Within r2SCAN shifted to the HSE06 gap, Na2Nb2O5Cl2 [I4/mmm] is found to have a long-wavelength limit of the optical refractive index n∞ of 2.05, an electronic dielectric constant of 4.20, a real refractive index (589 nm) of 2.13, a double refraction at long wavelengths of 0.131, a refractive-index anisotropy at 589 nm of 0.167 and a Vd of 17.

SrMgAgSn₂ [I4̄m2] (ε_[001] = +1.5%, uniaxial) was studied in HSE06 hybrid DFT, where its lowest Γ-point phonon frequency excluding acoustic modes (imaginary reported as negative) equals 46.30 cm-1.

Within r2SCAN + spin-orbit coupling, Sr₂MgSb₂ [Cmc2₁] (remark: The undoped crystal's own electrons and holes change the coefficient by 10 μV/K or more up to 10¹⁸ per cm³ at 900 K, and the second set's often at heavier doping and lower temperature too. Those values hang on the gap, and on giving electrons and holes the same relaxation time. r2SCAN usually makes a gap too narrow. HSE06 gives these bands a gap of 1.17 eV) is found to have an undoped Seebeck coefficient at 600 K in the density-of-states scattering model of -657 μV/K and an undoped Seebeck coefficient at 900 K in the density-of-states scattering model of -478 μV/K.

Al3Sc(111) on Si-ended W5Si3(110) (W5Si3 structure) was studied in r2SCAN+rVV10, where its W_sep equals 2.39 J m-2, its work of adhesion Wad (at most 2γ_metal) equals 2.39 J m-2, its contact angle (CA) equals 54 deg and its interface distance d_int equals 1.88 Å.

Within PET-OMat-S (machine-learned potential), MgNi₄Ga₃ [R3̄m] (4 GPa) is found to have a mean atomic volume of 12.3 A^3/atom.

NiSi₂/In₂AsP (001) was studied in r2SCAN with HSE06 band edges (remark: this method failed a lab check: a barrier's change between two contacts on one III–V crystal; this method failed a lab check: a barrier's change between two nitrides or other such compounds on Si or Ge), where its φBn equals 0.157 eV and its φBp equals 0.594 eV.

indium zinc oxide glass (In₀.₆₂Zn₀.₃₈O₁.₃₁) was studied in r2SCAN with HSE06's shift (remark: a learned potential made the glass), where its optical constant n at 633 nm equals 2.139.

Within r2SCAN meta-GGA, Y₂PdSn [P2₁/m] is found to have an absorptive part of the interband relative permittivity at 0.5 eV of 34, an absorptive part of the interband relative permittivity at 0.75 eV of 28, an absorptive part of the interband relative permittivity at 1 eV of 36, an absorptive part of the interband relative permittivity at 1.25 eV of 28, an absorptive part of the interband relative permittivity at 1.5 eV of 24 and an absorptive part of the interband relative permittivity at 2 eV of 17.

MgV(CO₃)₂ [R3̄] was studied in r2SCAN+U, where its centroid of the Mg-projected phonon DOS equals 311 cm-1, its centroid of the V-projected phonon DOS equals 253 cm-1, its centroid of the C-projected phonon DOS equals 1029 cm-1 and its centroid of the O-projected phonon DOS equals 549 cm-1.

Sr₂NiZn₂P₃ [P6₃/mmc] was studied in r2SCAN meta-GGA, where its B0 equals 75 GPa.

A pair made of a phosphorus substitutional on tellurium and a tellurium vacancy defect in ZnTe (zinc telluride) was studied in HSE06 hybrid DFT (remark: the host may rearrange around P_Te–v_Te(-1); P_Te–v_Te can rearrange into a lower defect), where its (+/-) CTL above the VBM equals 1.30 eV and its (+/-) CTL below the CBM equals 0.93 eV.

TlGeTe₃ [P2₁/m] was studied in DFT (PBEsol) (remark: doubtful: the cell's symmetry or starting geometry may have kept it from a lower structure), where its DOS near EF (about ±0.2 eV) equals 0.438 states/eV per atom.